Computed values

At the r²SCAN+rVV10 level, a-Ga–O (40 at.% Ga and 60 at.% O) (remark: a learned potential made the glass) shows a mass per unit volume of 5.30 g/cc. At the r2SCAN level, Mn₄Co₈Ga₃Al [R-3m] shows a bare plasma frequency ωpl of 3.26 eV, a root-mean-square Fermi velocity of 3.64 ×10⁵ m/s, a ρ·λ of 17.7 ×10⁻¹⁶ Ω m², an ωp,min of 0.76 eV, a plasma frequency along the direction where it is highest of 3.96 eV and a ρλ along the most favorable axis of 12.1 ×10⁻¹⁶ Ω m².